Calculated properties

Task: estimate the r2SCAN result for orthorhombic Mo3 Nb3 W2 (No. 71).
Answer: volume of the unit cell 263.7 Å³, number of formula units Z 2 and volume per atom 16.48 Å³

Q: What does vdW-DF give for orthorhombic Mo2 Ni1 Pt1 (No. 47)?
A: The unit cell volume is 59.63 Å³ and the number of formula units Z is 1.

Task: estimate the r2SCAN result for triclinic Ge2 Pd13 (No. 2).
Answer: unit cell volume 224.1 Å³ and number of formula units Z 1

Task: estimate the r2SCAN result for Ba2ScLiO4 (P4/mmm).
Answer: volume of the unit cell (8 atoms) 135.9 Å³ and volume per atom 16.99 Å³

Q: What does PBEsol give for La2Lu2S4TeSe (C2)?
A: The volume of the conventional unit cell is 594.4 Å³, the number of atoms in the cell is 20 and the volume per atom is 29.72 Å³.

Q: What does HSE06+D3 give for C8H6O2 (P21/c)?
A: The conventional cell volume is 329.1 Å³ and the number of atoms in the cell is 32.

Q: What does r2SCAN+U give for monoclinic Ag1 Cu16 La7 O32 (No. 3)?
A: The cell volume V (56 atoms) is 668.6 Å³ and the volume per atom is 11.94 Å³.

Task: estimate the HSE06 result for monoclinic Co1 Sn3 Y2 (No. 8).
Answer: unit cell volume 274.9 Å³ and number of formula units Z 2

Q: What does rev-vdW-DF2 give for monoclinic ordered TiBr$_{1.5}$Cl$_{0.5}$I (No. 6)?
A: The cell volume V is 239.4 Å³ and the number of atoms in the cell is 8.

Task: estimate the PBEsol result for trigonal Li3 S3 Sc1 Te3 Y2 (No. 157).
Answer: volume of the unit cell (12 atoms) 298.9 Å³

Task: estimate the HSE06 result for W5TiAl2 (P-4m2).
Answer: cell volume 122.6 Å³ and number of formula units Z 1

Q: What does PBE give for trigonal Al1 In2 N3 (No. 156)?
A: The conventional cell volume (12 atoms) is 170.4 Å³ and the volume per atom is 14.20 Å³.

Q: What does r2SCAN give for orthorhombic La4 O4 S3 (No. 38)?
A: The unit cell volume is 441.5 Å³, the number of formula units Z is 2 and the volume per atom is 20.07 Å³.

Task: estimate the r2SCAN result for cubic Mo2 Nb1 Ti1 (No. 225).
Answer: cell volume V (Z = 4) 258.8 Å³

Q: What does PBEsol give for MnCo2Ni2Pt3 (Cm)?
A: The unit cell volume is 202.0 Å³, the number of atoms in the cell is 16 and the volume per atom is 12.62 Å³.

Task: estimate the PBEsol result for B2 TiOs (Pm-3m).
Answer: volume of the conventional unit cell (2 atoms) 28.67 Å³ and volume per atom 14.34 Å³

Q: What does rVV10 give for triclinic C$_{27}$H$_{20}$OSe$_{2}$ (No. 2)?
A: The unit cell volume (100 atoms) is 1045 Å³.

Task: estimate the r2SCAN+rVV10 result for triclinic O7 Si2 Y2 (No. 2).
Answer: volume of the unit cell 264.2 Å³ and number of formula units Z 2

Task: estimate the r2SCAN result for RbCoPuS3 (Cmcm).
Answer: unit-cell volume (Z = 4) 608.9 Å³

Task: estimate the r2SCAN+D4 result for rhombohedral Lu6 Te15 Y4 (No. 167).
Answer: unit cell volume (hexagonal axes) 5136 Å³ and number of atoms in the cell 150

Q: What does r2SCAN+D3(BJ) give for K2CAs2 (C2/m)?
A: The cell volume (Z = 2) is 302.9 Å³ and the volume per atom is 30.29 Å³.

Task: estimate the r2SCAN+SOC result for monoclinic Al1 Ta5 (No. 12).
Answer: conventional cell volume 212.9 Å³ and number of formula units Z 2

Q: What does r2SCAN+U give for rhombohedral Cr3 Mn1 Na3 O8 (No. 166)?
A: The unit cell volume (hexagonal axes, 45 atoms) is 482.4 Å³.

Task: estimate the r2SCAN+SOC result for orthorhombic As1 Se1 Ta1 (No. 71).
Answer: cell volume V (12 atoms) 227.3 Å³